Calculated properties

Q: What does r2SCAN give for TiP2O6 in R-3?
A: The volume of the conventional unit cell (hexagonal axes, 27 atoms) is 355.3 Å³.

Task: estimate the vdW-DF3-opt2 result for rucklidgeite (Bi2PbTe4) in #166.
Answer: volume of the conventional unit cell (hexagonal axes, Z = 3) 719.9 Å³ and volume per atom 34.28 Å³

Q: What does r2SCAN give for Be2CoTi in #166?
A: The volume of the conventional unit cell (hexagonal axes, Z = 9) is 385.9 Å³ and the volume per atom is 10.72 Å³.

Q: What does PBE give for K2TeCl3Br3 in #160?
A: The volume of the conventional unit cell (hexagonal axes) is 904.7 Å³, the number of formula units Z is 3 and the volume per atom is 33.51 Å³.